First-principles data

Crystal, Symmetry, Functional, Mean spacing of neighbouring layers [Å]
SnGeIn4Te8, C2/m, r2SCAN+rVV10, 13.63